We ran r²SCAN on La₈Ag₂Zn in C2/m and found that its nearest neighbours (La–Ag) is 3.01 Å and its nearest neighbours (La–Zn) is 3.20 Å.